First-principles data

formula; symmetry; method; linear pressure coefficient of Eg [meV/GPa]; computed dE_g/d ln V [eV]; computed change in the smallest direct energy gap per unit volumetric strain [eV]; bulk modulus of elasticity [GPa]
C9H10N4O3; P-1; r²SCAN+rVV10; -105; 1.30; 1.41; 12.3